First-principles data

CsMoP2Se7 (C2)
functional: DFT (r2SCAN)
density: 4.09 g/cm³
energy above competing phases: 72 meV/atom
cohesive energy: 3.26 eV/atom

orthorhombic IrPS (Pca21)
functional: DFT (r2SCAN)
density: 9.30 g/cm³
energy above competing phases: -212 meV/atom
cohesive energy: 5.37 eV/atom
experimental value: IrPS (pyrite type): density 9.4 g/cm³ (298 K, X-ray density)

Os3As2P4 (P2/m)
functional: DFT (r2SCAN)
density: 10.03 g/cm³
energy above competing phases: 12 meV/atom
cohesive energy: 5.34 eV/atom

trigonal Ag3Cr2F12 (P-3)
functional: r2SCAN+U
density: 3.13 g/cm³
energy above competing phases: 40 meV/atom

rhombohedral Cs4Sn3I12 (R-3m)
functional: r2SCAN+rVV10
density: 4.73 g/cm³
energy above competing phases: 12 meV/atom
cohesive energy: 2.69 eV/atom
states at Fermi level: 0.13 per eV per atom

orthorhombic Ba2CaAl2Si2 (Immm)
functional: DFT (PBE)
density: 3.46 g/cm³
energy above competing phases: 32 meV/atom
cohesive energy: 3.47 eV/atom
states at Fermi level: 0.34 per eV per atom

cubic Rb2UTcO6 (Fm-3m)
functional: DFT (r2SCAN)
density: 7.08 g/cm³
energy above competing phases: 28 meV/atom
cohesive energy: 5.49 eV/atom

monoclinic MnVF6 (P21/c)
functional: DFT (r2SCAN)
density: 3.55 g/cm³
energy above competing phases: 7 meV/atom
cohesive energy: 4.72 eV/atom
states at Fermi level: 0.32 per eV per atom

tetragonal CaRuSi (P4/nmm)
functional: DFT (r2SCAN)
density: 4.68 g/cm³
energy above competing phases: -66 meV/atom
cohesive energy: 5.07 eV/atom
states at Fermi level: 0.32 per eV per atom

rock-salt yttrium monoarsenide (Fm-3m)
functional: DFT (PBEsol)
density: 5.729 g/cm³
mean distance to the nearest neighbour: 2.874 Å
lattice constant a: 5.748 Å
mean distance from the Y site to its 6 nearest neighbours: 2.874 Å
experimental value: density 5.59 g/cm³ (cubic), a = 5.796 Å (NaCl structure)

orthorhombic NaCaAs (Pnma)
functional: r2SCAN+rVV10
density: 3.17 g/cm³
energy above competing phases: -46 meV/atom
cohesive energy: 3.17 eV/atom

cubic CsSnBr3 (Pm-3m)
functional: DFT (r2SCAN)
density: 4.13 g/cm³
energy above competing phases: -4 meV/atom
cohesive energy: 2.94 eV/atom

tetragonal Cu4MnS4 (I-42m)
functional: DFT (r2SCAN)
density: 4.80 g/cm³
energy above competing phases: 16 meV/atom
cohesive energy: 3.85 eV/atom
states at Fermi level: 0.37 per eV per atom

trigonal YGaBr (P-3m1)
functional: r2SCAN+rVV10
density: 5.14 g/cm³
energy above competing phases: -45 meV/atom
cohesive energy: 4.38 eV/atom
states at Fermi level: 0.18 per eV per atom

orthorhombic Ba2CuO3 (Immm)
functional: r2SCAN+rVV10
density: 6.37 g/cm³
energy above competing phases: -36 meV/atom
cohesive energy: 5.11 eV/atom

CrO3 (C2/m)
functional: r2SCAN+rVV10
density: 3.49 g/cm³
energy above competing phases: 76 meV/atom
cohesive energy: 4.70 eV/atom
experimental value: CrO3 (Ama2): cohesive energy 1733.6 kJ/mol, or 4.4919 eV per atom (standard enthalpy of atomisation at 298 K); CrO3 (orthorhombic, Ama2): density 2.81 g/cm³